Computed values

r²SCAN+rVV10 gives amorphous 71.8SiO2–18.6La2O3–9.6Al2O3 (mol%) (remark: a learned potential made the glass) a mass density of 3.807 g/cm^3, a Young's modulus of elasticity of 78.204 GPa, a mean coordination of the cations of 4.940, a mean bond length ⟨d⟩ of 2.019 Å and an energy of formation ΔEf of -3.274 eV/atom.
r²SCAN predicts that Ga2AlB3 (space group P21/m) has a ρ of 4.70 g/cm^3, a decomposition energy (negative if stable) of 71 meV per atom, a cohesive energy per atom of 4.61 eV/atom and an electronic density of states at the Fermi level N(EF) of 0.15 per eV per atom.
r²SCAN gives WLa6O12 (space group R-3, #148) a ρ of 6.59 g/cm^3 and a cohesive energy per atom of 6.96 eV/atom.
r²SCAN+rVV10 gives Sn3HfO5 (space group P21/c, #14) a ρ of 7.10 g/cm^3, a decomposition energy (negative if stable) of 54 meV per atom and a cohesive energy per atom of 5.69 eV/atom.